Calculated properties

crystal; space group; system; method; remark; result
Si3CSn2; Imm2; -0.75% (100) biaxial strain; DFT-r2SCAN; -; "distance from C to its farthest first-shell neighbor 2.289 angstrom; ε_zz (z normal to the (100) plane) 0.533 %"
Sr2PdAuP2; P-6m2; -; DFT-r2SCAN; -; "number of 4d electrons per palladium atom in filled states 9.4; normalized first moment of the occupied Pd 4d projected density of states about E_F -2.98 eV; number of 5d electrons per gold atom in filled states 9.7; normalized first moment of the occupied Au 5d projected density of states about E_F -5.13 eV; number of 3p electrons per phosphorus atom in filled states 4.4; normalized first moment of the occupied P 3p projected density of states about E_F -2.77 eV"
SrMg2S3; P-3m1; Mg self-interstitial (Mg_i); DFT-HSE06; further charges may be stable; "double donor level (2+/+) above E_v 3.42 eV; double donor level (2+/+) below E_c 0.12 eV; donor level (+/0) above E_v 3.50 eV; donor level (+/0) below E_c 0.03 eV"
rock-salt PbTe; Fm-3m; Bi on Pb's site, in the growth that favours it most; r2SCAN+rVV10 with HSE06 band edges; further charges may be stable; "formation energy in the +1 charge state with the Fermi level at the valence band maximum -0.46 eV; formation energy in the 0 charge state with the Fermi level at the valence band maximum 0.69 eV"
ReSbO2F8; P21/c; -; r2SCAN+rVV10; -; "b-axis hole mass m_h,b 5.6 m₀; effective mass of holes at 4° to the a-axis 19 m₀"
BaIn2F8; C2/m; -; r2SCAN + SOC; -; "spin splitting of the valence band 0.00 meV; linear-in-k valence-band spin-splitting parameter 0.00 eV Å; spin splitting Δ_CB 0.00 meV; spin-splitting coefficient α for conduction electrons 0.00 eV Å"
Sr2Au4Zn3Sn; P-4m2; -; DFT-r2SCAN; -; "mean net atomic charge of Sr from Bader analysis 1.46 e; mean net atomic charge of Au from Bader analysis -1.02 e; mean net atomic charge of Zn from Bader analysis 0.29 e; mean net atomic charge of Sn from Bader analysis 0.27 e"
CuPF6; Fm-3m; -; DFT-r2SCAN; -; "hull distance 106 meV per atom; E_coh 3.90 eV/atom; theoretical density 3.08 g/cc"
MgAl2SiN4; I-42m; -; r2SCAN shifted to the HSE06 gap; -; "long-wavelength index of refraction 2.01; high-frequency relative permittivity 4.03; real part of the complex refractive index at 589 nm 2.04; Δn (long-wavelength limit) 0.028; refractive-index anisotropy at 589 nm 0.032; Abbe coefficient 40"
RuSe2; Pa-3; -; strained cells' levels (r2SCAN, without spin-orbit coupling); -; valence-band deformation potential 0.4 eV
MgZrSb2; Imm2; -; r2SCAN+rVV10; -; N(E_F) with SOC 0.21 per eV per atom
NaPaF5; C2/c; -; DFT-r2SCAN; -; "hull distance 61 meV per atom; E_coh 5.48 eV/atom; theoretical density 4.70 g/cc; ΔE_f with SOC -3.789 eV/atom"
W2SnSe4STe; Cm; -; rVV10; doubtful: the cell and its end members may not have kept one structure; mixing energy relative to W2SnS5Te and W2SnSe5Te in the Cm structure -8.345 meV per atom
FePtNi4; Cmmm; -; EAM (force field); -; volume 11 Å³ per atom
Sr2Pd3Zn5; Ibam; -; DFT-r2SCAN; -; "shortest Pd–Zn distance 2.53 angstrom; shortest Sr–Zn distance 3.32 angstrom"
Ca3PtAg2; Cmmm; -; DFT-r2SCAN; -; N(E_F) with SOC 0.60 per eV per atom